DFT results

NiY$_2$P in No. 38; r²SCAN; reflectance (450 nm) 45 %; reflectance (550 nm) 48 %; reflectance (633 nm) 46 %; reflectance (650 nm) 45 %
Pd4CuSb in Cmmm; r²SCAN; reflectance (450 nm) 48 %; reflectance (550 nm) 57 %; reflectance (633 nm) 62 %; reflectance (650 nm) 62 %
Al$_2$CoTa$_3$C in No. 227; r²SCAN; reflectance (450 nm) 49 %; reflectance (550 nm) 53 %; reflectance (633 nm) 56 %; reflectance (650 nm) 56 %
ordered Cs$_{0.5}$K$_{0.5}$HgSb in No. 164; r²SCAN+rVV10; reflectance (450 nm) 44 %; reflectance (550 nm) 40 %; reflectance (633 nm) 37 %; reflectance (650 nm) 36 %
SnInNi$_2$ in No. 59; r²SCAN; reflectance (450 nm) 49 %; reflectance (550 nm) 52 %; reflectance (633 nm) 62 %; reflectance (650 nm) 63 %
ZrTh$_2$B$_6$C$_3$ in No. 191; r²SCAN; reflectance (450 nm) 36 %; reflectance (550 nm) 43 %; reflectance (633 nm) 48 %; reflectance (650 nm) 49 %
Nb$_3$CrBa$_4$O$_{12}$ in No. 229; r²SCAN+U; reflectance (450 nm) 15 %; reflectance (550 nm) 10 %; reflectance (633 nm) 7 %; reflectance (650 nm) 6 %
Zn$_2$Ba in No. 12; r²SCAN; reflectance (450 nm) 48 %; reflectance (550 nm) 52 %; reflectance (633 nm) 58 %; reflectance (650 nm) 59 %
TbB$_6$ in No. 221; r²SCAN; reflectance (450 nm) 26 %; reflectance (550 nm) 12 %; reflectance (633 nm) 16 %; reflectance (650 nm) 37 %
Sn$_4$AuRh$_3$La$_2$ in No. 115; r²SCAN; reflectance (450 nm) 37 %; reflectance (550 nm) 49 %; reflectance (633 nm) 48 %; reflectance (650 nm) 49 %
HfPd5Sb in P4/mmm; r²SCAN; reflectance (450 nm) 58 %; reflectance (550 nm) 60 %; reflectance (633 nm) 60 %; reflectance (650 nm) 60 %
GaZnPdCa in No. 160; r²SCAN; reflectance (450 nm) 43 %; reflectance (550 nm) 66 %; reflectance (633 nm) 72 %; reflectance (650 nm) 72 %